Simulation summary

DFT (r2SCAN) gives CmCrGe₃ in P6₃/mmc, No. 194 a volume of the conventional unit cell (10 atoms) of 187.9 Å³ and a volume per atom of 18.79 Å³.
PET-OMat-S (machine-learned potential) gives BaAu₂AgZn₂ in C2/m, No. 12 a cell volume (Z = 2) of 274.0 Å³.
r2SCAN+rVV10 predicts that Ba2UPuS6 in P21/c has a conventional cell volume of 555.2 Å³ and a number of atoms in the cell of 20.
r2SCAN+rVV10 predicts that Ca₂MgO₂Br₂ in I4/mmm, No. 139 has a cell volume V of 256.5 Å³, a number of formula units Z of 2 and a volume per atom of 18.32 Å³.